DFT results

compound & space group & system & functional & remark & result \\
\hline
monoclinic Ti₄GeAs₇ & Pm, No. 6 & - & DFT-r2SCAN & - & second-order elastic constant C44 66.4 GPa; second-order elastic constant C55 84.3 GPa; second-order elastic constant C66 98.6 GPa; second-order elastic constant C15 -1.1 GPa; second-order elastic constant C25 -0.7 GPa; second-order elastic constant C35 3.1 GPa \\
Ge3S5Se & Cm & - & PET-MAD-S 1.6+D3(BJ) (machine-learned potential) & without LO-TO splitting & top zone-centre optical mode 392 cm-1 \\
tetragonal Sc₈Ta & I4/mmm, No. 139 & - & DFT-r2SCAN & - & ⟨q_Bader⟩(Sc) 0.51 e; ⟨q_Bader⟩(Ta) -4.08 e \\
Mo4SeTe7 & P3m1 & -1.2% biaxial strain in the (0001) plane & rev-vdW-DF2 & - & volume 24.5 Å^3/atom \\